Simulation summary

SbInO3 (Pnma) | DFT (PBEsol) | volume of the unit cell 265.9 Å³ | number of formula units Z 4 | volume per atom 13.30 Å³
GeZnO2 (P3m1) | DFT-LDA | cell volume V 55.39 Å³ | number of formula units Z 1
Sn2CuNi (P-3m1) | r2SCAN meta-GGA | volume of the unit cell 70.84 Å³ | number of atoms in the cell 4
SnHfO4 (I4_1/amd) | BEEF-vdW | conventional cell volume 320.4 Å³ | number of atoms in the cell 24